Calculated properties

[r2SCAN+U+rVV10] monoclinic Mn5NaBr12 (C2/m): EFG tensor eigenvalue Vzz for Na = 0.28 ×10²¹ V/m², Na-site field-gradient asymmetry parameter = 0.69, Na quadrupolar coupling magnitude = 0.708 MHz, highest zero-field quadrupole resonance frequency of the Na nuclei = 0.380 MHz
[r²SCAN] hexagonal potassium calcium fluorocarbonate (P-6m2): EFG tensor eigenvalue Vzz for K = -2.81 ×10²¹ V/m², K-site field-gradient asymmetry parameter = 0.00, K quadrupolar coupling magnitude = 4.10 MHz, highest zero-field quadrupole resonance frequency of the K nuclei = 2.05 MHz, EFG tensor eigenvalue Vzz for Ca = -2.26 ×10²¹ V/m², Ca-site field-gradient asymmetry parameter = 0.00